Within r2SCAN with HSE06 band edges, the Al_Ge defect in spinel magnesium orthogermanate (remark: further charges may be stable) is found to have an E_ZPL (electron capture, initial charge 0) of 3.37 eV, a relaxation energy for electron capture in charge state 0 of 1.32 eV, an average phonon energy ⟨ħω⟩ for electron trapping at a defect of charge 0 of 65 meV, a lower bound on the HR factor for electron capture at charge 0 of 20.4, a classical NMP barrier (e⁻ capture, initial charge state 0) of 0.80 eV and a PL peak position for radiative electron capture by the 0 charge state of 2.05 eV.

Within r2SCAN, Ba2 Bi1 Nb1 O6 (C2/m, monoclinic) is found to have an αe of 1.99, an electron polaron stabilization energy of 141 meV, a polaronic electron mass of 0.85 mₑ and an effective LO phonon energy ħω_LO of 69 meV.